First-principles data

According to SOGGA, a manganese atom occupying a copper lattice site (Mn_{Cu}) (site 1 of 4) in PdAu2Cu4Sn5 (space group P3m1, trigonal) (1 out of 12) has a density of states within about 0.4 eV of the Fermi level of 0.434 states/eV per atom, a spin polarisation near the Fermi level of -3.69 % and a largest spin moment on one atom of 3.076 μB.